Calculated properties

Within r2SCAN, at 300 K with vibrations, La2InTe (Cmcm) is found to have an equilibrium volume at room temperature (r2SCAN + phonons) of 34.22 A^3/atom.